First-principles data

* CuAl5Se8 (F-43m): optB88-vdW volume of the conventional unit cell (56 atoms) 1212 Å³
* cubic Ba2ZrSnO6 (No. 225): MACE-MPA-0 (machine-learned potential) volume of the conventional unit cell (Z = 4) 600.0 Å³